DFT results

According to PBEsol, CsSnCO3F (P-6m2) has a lowest optical phonon at the zone centre (negative if imaginary) of -215.4 cm⁻¹, a mean electronic relative permittivity of 3.866, a long-wavelength refractive index (mean over directions) of 1.966 and a birefringence (extraordinary less ordinary index) of -0.136.
At the HSE06 level, zirconium replacing lanthanum (Zr(La)) in amorphous La–Al–O (20 at.% La, 20 at.% Al and 60 at.% O) (remark: this method missed its lab check; a learned potential made the glass; only 2 of 6 sites gave a value) shows a standard deviation over sites of the vertical level above valence band (charge +1 to 0) of 0.16 eV.